First-principles data

A substitutionally disordered alloy of MgZnO (75.4% Mg) (space group Fm-3m, No. 225) was studied in hybrid DFT (HSE06), where its computed bandgap equals 5.0 eV.